Calculated properties

[HSE06 hybrid DFT] tetragonal MgKCsSe2 (I-4m2, tetragonal): calculated energy gap = 2.40 eV
[DFT (PBEsol)] InAlAsSb (Pmc21): calculated lowest direct band-gap energy E_dir = 0.249 eV
[r²SCAN+rVV10] Ge0.35As0.17Te0.48 glass (remark: a learned potential made the glass; this method failed its lab check; its conductivities tend to be low): Allen-Feldman thermal conductivity at 300 K = 0.149 W m⁻¹ K⁻¹, α(300 K) = 0.115 mm²/s
[r2SCAN meta-GGA] Heusler MnCo2Sb: electronic density of states at the Fermi level N(EF) = 0.20 per eV per atom
[r²SCAN+rVV10] orthorhombic CrMnRb2S4 (Fddd, orthorhombic): B0 = 21 GPa
[HSE06 + spin-orbit coupling] H-LaBO3, holes: maximum PF/τ at 300 K = 7.0 ×10¹⁰ W/(m K² s), maximum PF/τ at 600 K = 18 ×10¹⁰ W/(m K² s), maximum PF/τ at 900 K = 29 ×10¹⁰ W/(m K² s)
[r2SCAN meta-GGA] SrPdCu4 (P-6m2): ρ_calc = 7.660 g/cm^3, ⟨dNN⟩ = 2.614 Å, unit-cell parameter a = 5.226 Å, unit cell dimension c = 4.108 Å, mean first-shell distance at the Cu site = 2.569 Å
[r2SCAN meta-GGA] tetragonal MnSmSi (P4/nmm, tetragonal): real part of the dielectric constant at a wavelength of 633 nm = 6.2, imaginary dielectric function ε2(633 nm) = 21
[r²SCAN, with independent particles] monoclinic BeRe8Ca2B7 (Cm, monoclinic): film extinction coefficient at 193 nm = 2.02, Re(ñ) of the film at 193 nm = 1.88, thickness for OD 3 at 193 nm = 53 nm
[r2SCAN meta-GGA] orthorhombic PdZnMgO4 (Imma, orthorhombic): shear modulus μ = 66.8 GPa, elastic modulus (E) = 176 GPa, Poisson's ratio σ = 0.32, ρ_calc = 5.71 g/cm^3, incompressibility K = 159 GPa, universal elastic anisotropy (AU) = 0.40
[HSE06+BSE] tetragonal AlAsO4 (I-4, tetragonal), +3% biaxial strain in the (001) plane: lowest direct exciton binding energy = 1.918 eV, lowest optically allowed excitonic transition energy = 5.409 eV, n_BSE(589 nm) = 1.577 [measured: unstrained AlAsO4 (trigonal, P3121): refractive index 1.596 (at 589.6 nm)]
[HSE06 hybrid DFT] monoclinic SnThLi2Se4 (P2/m, monoclinic): calculated energy gap = 1.20 eV
[r2SCAN meta-GGA] amorphous HfSiO4, W on Hf's site, mean over sites (remark: the same calculation in HSE06 failed its lab check; a learned potential made the glass): (+2/+1) double donor level above the valence band = 2.04 eV, (+1/0) donor level above the valence band = 2.95 eV, acceptor ionization energy (0/-1) = 3.85 eV
[r²SCAN+U] tetragonal CuBa2Si2O7 (P-421m, tetragonal): B0 = 94 GPa
[vdW-DF3-opt1] orthorhombic B3P2N (Cmcm, orthorhombic): Hill-averaged shear modulus GH = 57.88 GPa, Young's modulus (Voigt–Reuss–Hill average) = 142.6 GPa, highest Gamma-point phonon wavenumber of the calculated cell = 1213 1/cm, Hill-averaged Poisson ratio = 0.232
[r2SCAN meta-GGA] tetragonal Al2Ir2MnCrTi2 (P-4m2, tetragonal): Vzz(Al) = -0.31 ×10²¹ V/m², EFG asymmetry parameter η at the Al site = 0.60, unsigned quadrupole coupling constant (QCC) of Al = 1.12 MHz, highest NQR transition frequency for Al = 0.315 MHz